DFT results

We ran r2SCAN + SOC on NbSiSb (P4/nmm, tetragonal) (remark: The undoped crystal's own electrons and holes change the coefficient by 10 μV/K or more up to 10²¹ per cm³ at 300 K, up to 10²¹ at 600 K and up to 10²¹ at 900 K, and the second set's often at heavier doping and lower temperature too. Those values, of which some even have their sign reversed, hang on the overlap, and on giving electrons and holes the same relaxation time. HSE06 gives these bands no gap) and found that its undoped thermopower S at 300 K with relaxation time inversely proportional to the DOS is -13 μV K⁻¹, its undoped thermopower S at 600 K with relaxation time inversely proportional to the DOS is -16 μV K⁻¹ and its undoped thermopower S at 900 K with relaxation time inversely proportional to the DOS is -14 μV K⁻¹.

When Y5Ru2Te2 (Cmce, orthorhombic) is calculated with r2SCAN+rVV10, the Y 4d projected DOS at the Fermi level (states/eV per Y atom) is 0.43, the Ru 4d projected DOS at the Fermi level (states/eV per Ru atom) is 0.40, the Te 5s projected DOS at the Fermi level (states/eV per Te atom) is 0.008 and the Te 5p projected DOS at the Fermi level (states/eV per Te atom) is 0.063.

We ran r²SCAN on Sc2Ti4Ge3C3 (C2/c) and found that its ρλ figure of merit along the worst transport axis is 39.4 ×10⁻¹⁶ Ω m².

When ZnNi(CN)4 (P42/mcm, tetragonal) is calculated with r²SCAN, the E_hull is 239 meV/atom, the E_coh per atom is 5.41 eV atom⁻¹ and the density ρ is 2.13 g cm⁻³.